Simulation summary

When a lithium interstitial in non-crystalline lanthanum-silicon-oxygen (18.2 at.% La, 18.2 at.% Si and 63.6 at.% O) is calculated with HSE (remark: this method failed its lab check; a learned potential made the glass; the carrier often lies away from the defect), the standard deviation over sites of the transition level above valence band (+1/0) is 0.40 eV.

When Y on Sn's site in amorphous ZnSnO3 is calculated with HSE (remark: this method failed its lab check; a learned potential made the glass), the standard deviation over sites of the transition level above valence band (0/-1) is 0.13 eV.

We ran HSE on In on Hf's site in amorphous La2Hf2O7 (remark: this method failed its lab check; a learned potential made the glass) and found that its standard deviation over sites of the transition level above valence band (0/-1) is 0.26 eV, its standard deviation over sites of the transition level above valence band (-1/-2) is 0.36 eV, its standard deviation over sites of the transition level above valence band (-2/-3) is 0.52 eV and its standard deviation over sites of the transition level above valence band (-1/-3) is 0.27 eV.

When a fluorine interstitial in non-crystalline Si₃N₄ is calculated with HSE (remark: this method failed its lab check in oxides; a learned potential made the glass; the carrier often lies away from the defect), the standard deviation over sites of the transition level above valence band (0/-1) is 0.19 eV.

When tungsten incorporated on the gallium site in non-crystalline indium-gallium-zinc-oxygen (14.3 at.% In, 14.3 at.% Ga, 14.3 at.% Zn and 57.1 at.% O) is calculated with HSE (remark: this method failed its lab check; a learned potential made the glass; often metastable), the standard deviation over sites of the transition level above valence band (+3/+1) is 0.25 eV.

We ran HSE on V on In's site in amorphous In2O3 (remark: this method failed its lab check; a learned potential made the glass; often metastable) and found that its standard deviation over sites of the transition level above valence band (+1/0) is 0.43 eV.

We ran HSE on a nickel interstitial in non-crystalline aluminum-oxygen (40 at.% Al and 60 at.% O) (remark: this method failed its lab check; a learned potential made the glass) and found that its standard deviation over sites of the transition level above valence band (+2/+1) is 0.32 eV and its standard deviation over sites of the transition level above valence band (+1/0) is 0.28 eV.

We ran HSE on fluorine incorporated on the oxygen site in non-crystalline silicon-nitrogen-oxygen (40 at.% Si, 40 at.% N and 20 at.% O) (remark: this method failed its lab check in oxides; a learned potential made the glass) and found that its standard deviation over sites of the transition level above valence band (+1/0) is 0.68 eV.